At the r2SCAN meta-GGA level, scandium rhodium germanide (ScRh3Ge2) (space group P63/mmc, hexagonal) shows an unscreened intraband plasma energy of 5.09 eV, a lowest principal unscreened plasma frequency of 3.11 eV, an energy of the lowest plasmon mode of 20.46 eV, a percentage of solar radiation absorbed by an opaque slab of 45 %, a visible transmittance T_vis at a film thickness of 10 nm of 29 % and a spectral width of the hyperbolic regime of 0.00 eV.
At the r²SCAN+rVV10 level, KSrTaS4 (space group P21/m) shows a density-of-states mass of conduction electrons of 1.6 mₑ, an effective density of states at the conduction band edge at 300 K of 5.2e+19 per cm³, a ΔE to next CB of 0.30 eV, a hole eff. mass of 1.3 mₑ, a valence band DOS mass of 3.9 mₑ and a NV (300 K) of 1.9e+20 per cm³.
According to r²SCAN+D3(BJ), BrI (space group Cmcm, orthorhombic) (-2% biaxial strain in the (001) plane) (remark: doubtful) has a hole eff. mass (directional harmonic avg.) of 1.370 mₑ.
At the r2SCAN meta-GGA level, Nb2P4O15 (space group P21, monoclinic) shows a density-of-states mass of conduction electrons of 5.5 mₑ, an effective density of states at the conduction band edge at 300 K of 3.3e+20 per cm³, a ΔE to next CB of 0.05 eV, a hole eff. mass of 30 mₑ, a valence band DOS mass of 14 mₑ and a NV (300 K) of 1.3e+21 per cm³.
According to r²SCAN+U, chromium niobium oxide (CrNbO4) (space group P2/c, monoclinic) has a hole eff. mass (2° from [101]) of 4.2 mₑ, a b-axis hole effective mass of 4.6 mₑ and a hole eff. mass (7° from [10−1]) of 10 mₑ.
According to r²SCAN+rVV10, yttrium iron telluride (Y3FeTe) (space group P21/m, monoclinic) has a number of 4d electrons per yttrium atom in filled states of 2.2, an occupied Y 4d band centre relative to EF of -1.72 eV, a number of 3d electrons per iron atom in filled states of 6.7, an occupied Fe 3d band centre relative to EF of -2.41 eV, a number of 5s electrons per tellurium atom in filled states of 1.6 and an occupied Te 5s band centre relative to EF of -12.48 eV.
According to r2SCAN meta-GGA, the Fe-Pd-Zn compound FePd5Zn4 (space group P4/mmm, tetragonal) (remark: metallic, and in good metals electrons carry most of the heat) has a bulk/shear modulus ratio of 3.01, a longitudinal wave velocity of 4.73 km s⁻¹, a S-wave velocity VS of 2.27 km s⁻¹, a vm of 2.55 km s⁻¹, a Debye characteristic temperature of 316 K and a minimum lattice thermal conductivity κ_min of 0.89 W/(m·K).
According to r2SCAN meta-GGA, the Ni-Ir compound Ni6Ir (space group Cmcm, orthorhombic) has an E_f of 0.0 eV/atom.
According to EAM (force field), the Co-Pt-Ni compound CoPt4Ni4 (space group I4/mmm, tetragonal) (remark: without LO-TO splitting) has a highest phonon wavenumber at q = 0 (without LO–TO splitting) of 248 cm-1.
At the r²SCAN+rVV10 level, C8H6S2 (space group P21/c, monoclinic) shows a calculated E_gap of 2.7 eV.
According to r²SCAN+rVV10 with HSE06 band edges, the boron nitride (110) [F-43m]/barium telluride (100) [Fm-3m] interface has a valence band step from BaTe to BN of -2.73 eV and a conduction band step from BaTe to BN of 1.01 eV.
At the r²SCAN+rVV10 level, FrFeTe2 (space group Immm) shows an electron band mass of 2.10 mₑ.
According to r²SCAN+rVV10, silver(111) on top of B-terminated aluminium diboride-structured magnesium diboride (0001) (remark: this method failed its lab check) has an ideal work of separation (W_sep) of 2.64 J/m², a work of adhesion (lesser of the work of separation and twice the metal surface energy) of 2.48 J/m² and a contact angle of 0 degrees.
At the r2SCAN meta-GGA level, LaPtSiN (space group P4/nmm, tetragonal) shows an unscreened intraband plasma energy of 3.50 eV, a lowest principal unscreened plasma frequency of 3.42 eV, an energy of the lowest plasmon mode of 14.40 eV, a percentage of solar radiation absorbed by an opaque slab of 61 %, a visible transmittance T_vis at a film thickness of 10 nm of 49 % and a spectral width of the hyperbolic regime of 0.00 eV.
According to HSE06 hybrid DFT, cubic perovskite RbCaF3 has a calculated smallest direct band-gap energy Eg,dir of 8.82 eV and a calculated band gap with SOC of 8.67 eV. Experiment gives it a band gap of 10.8 eV (perovskite, impurity luminescence excitation spectrum).
At the r2SCAN meta-GGA level, the Y-Co-Bi compound Y12Co5Bi (space group Immm, orthorhombic) shows an E_f of -0.2 eV/atom.